Simulation summary

We ran r2SCAN + SOC on electrons in Pd3Bi2S2 (space group I213) (remark: The undoped crystal's own electrons and holes change the coefficient by 10 μV/K or more up to 10²¹ per cm³ at 300 K, up to 10²¹ at 600 K and up to 10²¹ at 900 K, and the second set's often at heavier doping and lower temperature too. Those values hang on the overlap, and on giving electrons and holes the same relaxation time. r2SCAN can close a real gap) and found that its Seebeck coefficient at 300 K and a carrier concentration of 1e+18 cm⁻³ is -2 μV K⁻¹, its Seebeck coefficient at 300 K and a carrier concentration of 1e+19 cm⁻³ is -2 μV K⁻¹, its Seebeck coefficient at 300 K and a carrier concentration of 1e+20 cm⁻³ is -3 μV K⁻¹ and its Seebeck coefficient at 300 K and a carrier concentration of 1e+21 cm⁻³ is -5 μV K⁻¹.

When lanthanum zinc titanate (space group R-3, No. 148) is calculated with r²SCAN, the n(La 5d) per atom summed over filled states is 1.1, the La 5d-band center vs. VBM (occupied states) is -2.82 eV, the n(La 4f) per atom summed over filled states is 0.2, the La 4f-band center vs. VBM (occupied states) is -1.91 eV, the n(Zn 3d) per atom summed over filled states is 9.9 and the Zn 3d-band center vs. VBM (occupied states) is -4.27 eV.

When ordered Hf0.2Zr0.8Ru (space group P4/mmm, No. 123) is calculated with r²SCAN, the shortest Hf–Ru bond length is 2.80 Å and the shortest Zr–Ru bond length is 2.82 Å.

When MoW (space group Fd-3m, No. 227) is calculated with Eliashberg theory (on r2SCAN's linear response, with PBEsol's spin-orbit correction), the Sommerfeld coefficient γ (r2SCAN, SOC-corrected where applicable) is 2.50 mJ/(mol K²), the anisotropic Eliashberg T_c (r2SCAN, with any spin-orbit correction) is 0.0 K, the electron-phonon coupling strength is 0.29, the isotropic Eliashberg T_c (r2SCAN, SOC-corrected where applicable) is 0.0 K, the product λ⟨ω²⟩ of EPC constant and mean square phonon frequency in r2SCAN, with any SOC correction is 155 meV² and the logarithmic average phonon frequency ω_log is 21.4 meV.